| crystal | symmetry | case | functional | remark | heat of formation [eV/atom] | lab value |
|---|---|---|---|---|---|---|
| Rb2AgAuCl5F | Fmm2 | - | PET-MAD-S 1.6+D3(BJ) (machine-learned potential) | - | -1.4 | - |
| orthorhombic Ca<sub>3</sub>AlGe<sub>2</sub> | Pnma, #62 | - | r2SCAN meta-GGA | - | -0.6 | - |
| hexagonal Pu<sub>2</sub>Ir<sub>3</sub>Rh<sub>3</sub>B<sub>4</sub> | P6/mmm, #191 | (1,1) superlattice | PET-OMat-S (machine-learned potential) | - | -0.6 | - |
| hexagonal Zr<sub>3</sub>MnAl<sub>3</sub>Si<sub>2</sub> | P-62m, #189 | - | r2SCAN meta-GGA | - | -0.6 | - |
| InSbSeS2 | P21/m | - | r2SCAN+rVV10 | - | -0.4 | - |
| tetragonal TaMnPt<sub>2</sub> | P4/mmm, #123 | - | r2SCAN meta-GGA | - | -0.6 | - |
| orthorhombic YFe<sub>6</sub>Ge<sub>6</sub> | Cmcm, #63 | - | r2SCAN meta-GGA | - | -0.2 | - |
| orthorhombic Mg<sub>3</sub>Zr<sub>9</sub>C<sub>2</sub>N<sub>10</sub> | Cmmm, #65 | - | r2SCAN meta-GGA | - | -1.7 | - |
| hexagonal BaFe<sub>2</sub>Ga<sub>9</sub> | P6/mmm, #191 | - | r2SCAN meta-GGA | - | -0.2 | - |
| orthorhombic K<sub>2</sub>ZnH<sub>2</sub>O | Cmcm, #63 | - | r2SCAN meta-GGA | - | -0.8 | - |
| monoclinic Ba<sub>3</sub>IrO<sub>5</sub> | C2/c, #15 | - | r2SCAN+rVV10 | - | -2.4 | - |
| trigonal Sc<sub>9</sub>Sn<sub>3</sub>N<sub>2</sub> | P-3m1, #164 | - | r2SCAN meta-GGA | - | -1.1 | - |
| hexagonal Rb<sub>3</sub>Rh<sub>2</sub>Br<sub>9</sub> | P6<sub>3</sub>/mmc, #194 | - | r2SCAN+rVV10 | - | -1.2 | - |
| triclinic Na<sub>2</sub>Mg(SO<sub>3</sub>)<sub>2</sub>·2H<sub>2</sub>O | P-1, #2 | - | r2SCAN+rVV10 | - | -1.7 | - |
| trigonal Y<sub>2</sub>ZrZn<sub>3</sub> | P-3m1, #164 | - | r2SCAN meta-GGA | - | -0.3 | - |
| orthorhombic La<sub>4</sub>Pt<sub>2</sub>Pd<sub>2</sub>AsP<sub>3</sub> | Imm2, #44 | - | r2SCAN meta-GGA | - | -1.5 | - |
| orthorhombic Zr<sub>3</sub>ZnC | Cmmm, #65 | - | r2SCAN meta-GGA | - | -0.5 | - |
| orthorhombic La<sub>2</sub>CoSn | Pnma, #62 | - | MACE-MPA-0 (machine-learned potential) | - | -0.5 | - |
| orthorhombic Al<sub>3</sub>RhGa<sub>2</sub> | Immm, #71 | - | GGA-PBEsol | - | -0.3 | - |
| tetragonal TaMoN | P4/nmm, #129 | - | r2SCAN meta-GGA | - | -0.9 | - |
| rhombohedral Zr<sub>2</sub>WTi<sub>2</sub>C<sub>5</sub> | R3m, #160 | - | PET-OMat-S (machine-learned potential) | - | -0.7 | - |
| hexagonal CuNi<sub>4</sub>In | P-6m2, #187 | - | MS-B86bl | doubtful: it includes the strain energy of another functional's geometry | 0.1 | - |
| rhombohedral Mg<sub>5</sub>HgSSe<sub>5</sub> | R3, #146 | - | GGA-PBEsol | - | -1.1 | - |
| hexagonal Hf<sub>5</sub>Zn | P-62m, #189 | - | GGA-PBEsol | - | 0.0 | - |
| MgRh2Zn2 | P4/mbm | - | r2SCAN meta-GGA | - | -0.4 | - |
| rhombohedral Al4C3 | R-3m | - | r2SCAN meta-GGA | - | -0.2 | formation enthalpy = -209 kJ/mol (298 K) |
| trigonal LiPbCeBr<sub>6</sub> | P-31c, #163 | - | r2SCAN+U | - | -1.7 | - |
| hexagonal SnZnSeTe | P6<sub>3</sub>mc, #186 | - | SCAN | doubtful: it includes the strain energy of another functional's geometry | -0.4 | - |
| orthorhombic RbCu<sub>2</sub>VS<sub>4</sub> | Ama2, #40 | - | r2SCAN+D3 | - | -1.0 | - |
| monoclinic Hf<sub>2</sub>Nb<sub>4</sub>C<sub>3</sub>As<sub>3</sub> | C2/c, #15 | - | r2SCAN meta-GGA | - | -0.9 | - |
| orthorhombic FrMnInF<sub>6</sub> | Imma, #74 | - | r2SCAN+U | - | -2.9 | - |
| Ba3Hf2PbO9 | P-3m1 | - | DFT-LDA | doubtful: it includes the strain energy of another functional's geometry | -3.2 | - |